## In2Zn2PNO2 (Pm)
SevenNet-l3i5 (machine-learned potential) results
conventional cell volume (Z = 1): 130.0 Å³